Crystal  Symmetry  Functional  Result
SrTiTeO6  P312  GGA-PBE  volume of the unit cell 129.2 Å³; number of atoms in the cell 9
orthorhombic barium tin hafnium oxide BaSnHf$_{2}$O$_{6}$  Pmm2  SevenNet-0 (machine-learned potential)  unit-cell volume 147.6 Å³; number of atoms in the cell 10
hexagonal molybdenum nickel arsenide MoNiAs  P-62m  PET-OMat-S (machine-learned potential)  cell volume (9 atoms) 123.0 Å³
1T-tantalum diselenide  -  r2SCAN+rVV10  conventional cell volume (3 atoms) 66.78 Å³